Computed values

Formula; Symmetry; Functional; Unscreened Drude plasma energy [eV]; Smallest eigenvalue of the unscreened plasma frequency tensor [eV]; Lowest plasmon excitation energy [eV]; Localized surface plasmon resonance quality factor −ε1/ε2 at 633 nm; Solar energy absorption of an opaque layer [%]; T_vis of a 10 nm film [%]
Mg2Zn5Ga3; Ibam; r2SCAN; 6.78; 4.66; 12.83; 0.34; 27; 12